Computed values

| Crystal | Space group | Method | Cell volume V (hexagonal axes) [Å³] | Number of atoms in the cell |
|---|---|---|---|---|
| V₂CSn | R3̄m | SevenNet-0 (machine-learned potential) | 160.4 | 12 |